First-principles data

PET-OMat-S (machine-learned potential) predicts that MnOs6Ga6 in Immm (remark: doubtful: it relaxed to a cell whose proportions differ from the given one's by over 8%) has a shear modulus (Hill average) of 47.49 GPa, a Young's modulus (Hill average) of 130.3 GPa, a Poisson's ratio (Hill average) of 0.372, a longitudinal speed of sound in a polycrystal of 4.263 km/s, a transverse speed of sound in a polycrystal of 1.923 km/s and an elastic Debye temperature of 255.9 K.
r²SCAN and r²SCAN+rVV10 predicts that monoclinic ZnMoO4 (zinc molybdate) in C2/c has an electronic permittivity of 4.64, an ionic permittivity of 10.5, a refractive index of 2.15, a birefringence of 0.376, a reflectance below the gap of 0.134 and an electronic polarisability of 9.17 Å³ per formula unit.
r²SCAN+SOC gives holes in triclinic K2CaV2O7 in P-1 (remark: The holes are so heavy that they may hop rather than move in bands, which the calculation assumes) a highest power factor over relaxation time (300 K) of 4.8 ×10¹⁰ W/(m K² s), a highest power factor over relaxation time (600 K) of 5.4 ×10¹⁰ W/(m K² s) and a highest power factor over relaxation time (900 K) of 5.2 ×10¹⁰ W/(m K² s).
r²SCAN predicts that a dilute Cu solute in cubic Ti8N7 in P4_332 has a heat of solution of Cu of 2.83 eV, a heat of solution of Cu at saturation of 2.83 eV, a change of volume by one atom of Cu of 0.2 Å³ and an excess of the heat at saturation over that from the element of 0.00 eV.
r²SCAN+DMFT at 600 K with a fixed double counting, paramagnetic gives tetragonal YFe2Ge2 in I4/mmm (double counting: fixed, bands: r2scan, kelvin: 600) a paramagnet's gap by DMFT of 0.0 eV, a paramagnet's largest lasting local moment along one axis by DMFT of 1.44 μB and a largest instantaneous local moment along one axis by DMFT of 2.18 μB. Experiment gives YFe2Ge2 (ThCr2Si2 type, I4/mmm) a band gap of 0 eV (a metal, no gap).
r²SCAN predicts that tetragonal BaNi4Si4 in I4/m has an elastic constant (C16) of -31.0 GPa.
r²SCAN+SOC predicts that holes in monoclinic TlBSe3 in Cc (remark: The undoped crystal's own electrons and holes change the coefficient by 10 μV/K or more up to 10¹⁸ per cm³ at 900 K, and the second set's often at heavier doping and lower temperature too. Those values hang on the gap, and on giving electrons and holes the same relaxation time. r2SCAN usually makes a gap too narrow. HSE06 gives these bands a gap of 1.56 eV) has a Seebeck coefficient at 600 K (doping 1e+18 per cm³) of 624 μV/K, a Seebeck coefficient at 600 K (doping 1e+19 per cm³) of 426 μV/K, a Seebeck coefficient at 600 K (doping 1e+20 per cm³) of 232 μV/K and a Seebeck coefficient at 600 K (doping 1e+21 per cm³) of 76 μV/K.
r²SCAN predicts that Ni2RuInC in P4/mmm has a plasma frequency of 3.44 eV, a rms Fermi velocity of 3.41 ×10⁵ m/s, a resistivity times mean free path of 15.3 ×10⁻¹⁶ Ω m², a lowest plasma frequency of 3.09 eV, a highest plasma frequency of 4.07 eV and a resistivity times mean free path along best axis of 10.7 ×10⁻¹⁶ Ω m².